DFT results

At the r2SCAN with spin–orbit coupling level, MnCoCuGa (F-43m) shows a spin magnetisation of 1.24 T.
According to r2SCAN meta-GGA, tetragonal Ag2TeF6 (#136) has an energy above hull of 91 meV/atom, a cohesive energy of 3.17 eV/atom, a density of 4.92 g/cm³ and a formation energy with spin-orbit coupling of -1.681 eV/atom.
According to r2SCAN+rVV10, orthorhombic C4H5NO3 (#19) has a calculated band gap of 4.62 eV.
At the r2SCAN meta-GGA level, tetragonal strontium palladium indium arsenide (Sr2Pd4InAs3) (#115) shows a band centre from the Fermi level (filled shells, As 4s) of -11.35 eV, an electrons per atom (filled shells, As 4p) of 3.8 and a band centre from the Fermi level (filled shells, As 4p) of -3.51 eV.